{"formula": "GdBiO4", "sg": "P21/c", "xc": "r2SCAN meta-GGA", "constant-volume heat capacity at 50 K [J/(mol K)]": 24.0, "constant-volume heat capacity at 100 K [J/(mol K)]": 56.4, "constant-volume heat capacity at 200 K [J/(mol K)]": 99.0, "constant-volume heat capacity at 298 K [J/(mol K)]": 120.6, "constant-volume heat capacity at 600 K [J/(mol K)]": 141.0, "constant-volume heat capacity at 1000 K [J/(mol K)]": 146.4}
{"formula": "Ba3ZnB5O10(PO4)", "sg": "Pmn2_1", "xc": "r2SCAN meta-GGA", "constant-volume heat capacity at 50 K [J/(mol K)]": 77, "constant-volume heat capacity at 100 K [J/(mol K)]": 168, "constant-volume heat capacity at 200 K [J/(mol K)]": 286, "constant-volume heat capacity at 298 K [J/(mol K)]": 367, "constant-volume heat capacity at 600 K [J/(mol K)]": 502, "constant-volume heat capacity at 1000 K [J/(mol K)]": 557}
{"formula": "A15 Mo3Ge", "xc": "r2SCAN meta-GGA", "constant-volume heat capacity at 50 K [J/(mol K)]": 16.0, "constant-volume heat capacity at 100 K [J/(mol K)]": 54.0, "constant-volume heat capacity at 200 K [J/(mol K)]": 84.0, "constant-volume heat capacity at 298 K [J/(mol K)]": 92.4, "constant-volume heat capacity at 600 K [J/(mol K)]": 98.0, "constant-volume heat capacity at 1000 K [J/(mol K)]": 99.2}
{"formula": "SnSeS", "sg": "C2/m", "xc": "r²SCAN+rVV10", "constant-volume heat capacity at 50 K [J/(mol K)]": 21.3, "constant-volume heat capacity at 100 K [J/(mol K)]": 45.9, "constant-volume heat capacity at 200 K [J/(mol K)]": 64.8, "constant-volume heat capacity at 298 K [J/(mol K)]": 69.9, "constant-volume heat capacity at 600 K [J/(mol K)]": 73.5, "constant-volume heat capacity at 1000 K [J/(mol K)]": 74.4}
{"formula": "Rb2CrF5", "sg": "Pnma", "xc": "r²SCAN+U", "constant-volume heat capacity at 50 K [J/(mol K)]": 53.6, "constant-volume heat capacity at 100 K [J/(mol K)]": 103.2, "constant-volume heat capacity at 200 K [J/(mol K)]": 152.8, "constant-volume heat capacity at 298 K [J/(mol K)]": 173.6, "constant-volume heat capacity at 600 K [J/(mol K)]": 192.0, "constant-volume heat capacity at 1000 K [J/(mol K)]": 196.8}
{"formula": "Ba3Sc2O6", "sg": "I4/mmm", "xc": "r2SCAN meta-GGA", "constant-volume heat capacity at 50 K [J/(mol K)]": 55, "constant-volume heat capacity at 100 K [J/(mol K)]": 122, "constant-volume heat capacity at 200 K [J/(mol K)]": 199, "constant-volume heat capacity at 298 K [J/(mol K)]": 233, "constant-volume heat capacity at 600 K [J/(mol K)]": 262, "constant-volume heat capacity at 1000 K [J/(mol K)]": 270}
{"formula": "X2-Lu2SiO5", "sg": "C2/c", "xc": "r2SCAN meta-GGA", "constant-volume heat capacity at 50 K [J/(mol K)]": 26.4, "constant-volume heat capacity at 100 K [J/(mol K)]": 64.0, "constant-volume heat capacity at 200 K [J/(mol K)]": 114.4, "constant-volume heat capacity at 298 K [J/(mol K)]": 144.0, "constant-volume heat capacity at 600 K [J/(mol K)]": 180.0, "constant-volume heat capacity at 1000 K [J/(mol K)]": 192.0}
{"formula": "BaAg2SnTeS3", "sg": "P1", "xc": "r²SCAN+rVV10", "constant-volume heat capacity at 50 K [J/(mol K)]": 93.6, "constant-volume heat capacity at 100 K [J/(mol K)]": 143.2, "constant-volume heat capacity at 200 K [J/(mol K)]": 178.4, "constant-volume heat capacity at 298 K [J/(mol K)]": 189.6, "constant-volume heat capacity at 600 K [J/(mol K)]": 196.8, "constant-volume heat capacity at 1000 K [J/(mol K)]": 198.4}
{"formula": "LaO2", "sg": "P-1", "xc": "r2SCAN meta-GGA", "constant-volume heat capacity at 50 K [J/(mol K)]": 14.1, "constant-volume heat capacity at 100 K [J/(mol K)]": 33.3, "constant-volume heat capacity at 200 K [J/(mol K)]": 54.9, "constant-volume heat capacity at 298 K [J/(mol K)]": 63.3, "constant-volume heat capacity at 600 K [J/(mol K)]": 71.1, "constant-volume heat capacity at 1000 K [J/(mol K)]": 73.2}
{"formula": "Fe2PdO5", "sg": "C2/c", "xc": "r²SCAN+U", "constant-volume heat capacity at 50 K [J/(mol K)]": 14.4, "constant-volume heat capacity at 100 K [J/(mol K)]": 52.0, "constant-volume heat capacity at 200 K [J/(mol K)]": 114.4, "constant-volume heat capacity at 298 K [J/(mol K)]": 148.8, "constant-volume heat capacity at 600 K [J/(mol K)]": 184.0, "constant-volume heat capacity at 1000 K [J/(mol K)]": 193.6}
{"formula": "CrF4", "sg": "C2/c", "xc": "r²SCAN+U+rVV10", "constant-volume heat capacity at 50 K [J/(mol K)]": 15.5, "constant-volume heat capacity at 100 K [J/(mol K)]": 43.5, "constant-volume heat capacity at 200 K [J/(mol K)]": 79.0, "constant-volume heat capacity at 298 K [J/(mol K)]": 97.0, "constant-volume heat capacity at 600 K [J/(mol K)]": 116.0, "constant-volume heat capacity at 1000 K [J/(mol K)]": 121.5}
{"formula": "CuScOS", "sg": "R-3m", "xc": "r2SCAN meta-GGA", "constant-volume heat capacity at 50 K [J/(mol K)]": 17.2, "constant-volume heat capacity at 100 K [J/(mol K)]": 43.2, "constant-volume heat capacity at 200 K [J/(mol K)]": 74.0, "constant-volume heat capacity at 298 K [J/(mol K)]": 86.0, "constant-volume heat capacity at 600 K [J/(mol K)]": 96.0, "constant-volume heat capacity at 1000 K [J/(mol K)]": 98.4}
{"formula": "Sr2TbCu2GaO7", "sg": "Ima2", "xc": "r2SCAN meta-GGA", "constant-volume heat capacity at 50 K [J/(mol K)]": 52, "constant-volume heat capacity at 100 K [J/(mol K)]": 131, "constant-volume heat capacity at 200 K [J/(mol K)]": 225, "constant-volume heat capacity at 298 K [J/(mol K)]": 266, "constant-volume heat capacity at 600 K [J/(mol K)]": 307, "constant-volume heat capacity at 1000 K [J/(mol K)]": 317}
{"formula": "NiAs-type RhTe", "xc": "r2SCAN meta-GGA", "constant-volume heat capacity at 50 K [J/(mol K)]": 21.4, "constant-volume heat capacity at 100 K [J/(mol K)]": 38.6, "constant-volume heat capacity at 200 K [J/(mol K)]": 46.6, "constant-volume heat capacity at 298 K [J/(mol K)]": 48.4, "constant-volume heat capacity at 600 K [J/(mol K)]": 49.6, "constant-volume heat capacity at 1000 K [J/(mol K)]": 49.8}
{"formula": "AlVMoO6", "sg": "P4_2nm", "xc": "r²SCAN+U", "constant-volume heat capacity at 50 K [J/(mol K)]": 12.6, "constant-volume heat capacity at 100 K [J/(mol K)]": 46.8, "constant-volume heat capacity at 200 K [J/(mol K)]": 118.8, "constant-volume heat capacity at 298 K [J/(mol K)]": 160.2, "constant-volume heat capacity at 600 K [J/(mol K)]": 204.3, "constant-volume heat capacity at 1000 K [J/(mol K)]": 216.9}
{"formula": "Sb2F7", "sg": "P2_1/m", "xc": "r²SCAN+rVV10", "constant-volume heat capacity at 50 K [J/(mol K)]": 54.0, "constant-volume heat capacity at 100 K [J/(mol K)]": 107.1, "constant-volume heat capacity at 200 K [J/(mol K)]": 163.8, "constant-volume heat capacity at 298 K [J/(mol K)]": 189.9, "constant-volume heat capacity at 600 K [J/(mol K)]": 214.2, "constant-volume heat capacity at 1000 K [J/(mol K)]": 220.5}
{"formula": "Gd2VO4(AsO4)", "sg": "I-4m2", "xc": "r2SCAN meta-GGA", "constant-volume heat capacity at 50 K [J/(mol K)]": 38, "constant-volume heat capacity at 100 K [J/(mol K)]": 104, "constant-volume heat capacity at 200 K [J/(mol K)]": 182, "constant-volume heat capacity at 298 K [J/(mol K)]": 223, "constant-volume heat capacity at 600 K [J/(mol K)]": 272, "constant-volume heat capacity at 1000 K [J/(mol K)]": 289}
{"formula": "Ag2SnTeS2", "sg": "Cmc2_1", "xc": "r²SCAN+rVV10", "constant-volume heat capacity at 50 K [J/(mol K)]": 68.4, "constant-volume heat capacity at 100 K [J/(mol K)]": 105.0, "constant-volume heat capacity at 200 K [J/(mol K)]": 133.2, "constant-volume heat capacity at 298 K [J/(mol K)]": 141.6, "constant-volume heat capacity at 600 K [J/(mol K)]": 147.6, "constant-volume heat capacity at 1000 K [J/(mol K)]": 148.8}
{"formula": "Lu5Ru2O12", "sg": "C2/m", "xc": "r2SCAN meta-GGA", "constant-volume heat capacity at 50 K [J/(mol K)]": 63, "constant-volume heat capacity at 100 K [J/(mol K)]": 156, "constant-volume heat capacity at 200 K [J/(mol K)]": 294, "constant-volume heat capacity at 298 K [J/(mol K)]": 369, "constant-volume heat capacity at 600 K [J/(mol K)]": 443, "constant-volume heat capacity at 1000 K [J/(mol K)]": 462}
{"formula": "Ca(ClO2)2", "sg": "Ccce", "xc": "r²SCAN+rVV10", "constant-volume heat capacity at 50 K [J/(mol K)]": 23.8, "constant-volume heat capacity at 100 K [J/(mol K)]": 68.6, "constant-volume heat capacity at 200 K [J/(mol K)]": 115.5, "constant-volume heat capacity at 298 K [J/(mol K)]": 136.5, "constant-volume heat capacity at 600 K [J/(mol K)]": 161.0, "constant-volume heat capacity at 1000 K [J/(mol K)]": 169.4}
{"formula": "Cs4CuAgAs2", "sg": "C2/m", "xc": "r²SCAN+rVV10", "constant-volume heat capacity at 50 K [J/(mol K)]": 130.4, "constant-volume heat capacity at 100 K [J/(mol K)]": 171.2, "constant-volume heat capacity at 200 K [J/(mol K)]": 191.2, "constant-volume heat capacity at 298 K [J/(mol K)]": 195.2, "constant-volume heat capacity at 600 K [J/(mol K)]": 198.4, "constant-volume heat capacity at 1000 K [J/(mol K)]": 199.2}
{"formula": "Sr2MgBiSb", "sg": "Cmc2_1", "xc": "r²SCAN+rVV10", "constant-volume heat capacity at 50 K [J/(mol K)]": 61.0, "constant-volume heat capacity at 100 K [J/(mol K)]": 97.5, "constant-volume heat capacity at 200 K [J/(mol K)]": 116.0, "constant-volume heat capacity at 298 K [J/(mol K)]": 120.5, "constant-volume heat capacity at 600 K [J/(mol K)]": 123.5, "constant-volume heat capacity at 1000 K [J/(mol K)]": 124.5}
{"formula": "CuAlBr4", "sg": "P-42c", "xc": "r²SCAN+rVV10", "constant-volume heat capacity at 50 K [J/(mol K)]": 70.2, "constant-volume heat capacity at 100 K [J/(mol K)]": 105.6, "constant-volume heat capacity at 200 K [J/(mol K)]": 131.4, "constant-volume heat capacity at 298 K [J/(mol K)]": 140.4, "constant-volume heat capacity at 600 K [J/(mol K)]": 147.0, "constant-volume heat capacity at 1000 K [J/(mol K)]": 148.8}
{"formula": "SrBi3CuS6", "sg": "Pmc2_1", "xc": "r2SCAN meta-GGA", "constant-volume heat capacity at 50 K [J/(mol K)]": 101, "constant-volume heat capacity at 100 K [J/(mol K)]": 183, "constant-volume heat capacity at 200 K [J/(mol K)]": 243, "constant-volume heat capacity at 298 K [J/(mol K)]": 260, "constant-volume heat capacity at 600 K [J/(mol K)]": 271, "constant-volume heat capacity at 1000 K [J/(mol K)]": 273}